Compound & Symmetry & Theory & DOS within ~0.2 eV of EF [states/eV per atom] \\
\hline
NbCo & Pnma & mBEEF & 0.598 \\